B-type Sc2O3 (C2/m) was studied in MACE-MPA-0 (machine-learned potential), where its unit cell volume (Z = 6) equals 341.2 Å³.
Within PET-MAD-S 1.6 (machine-learned potential), rock-salt TiN is found to have a unit cell volume (Z = 4) of 76.33 Å³.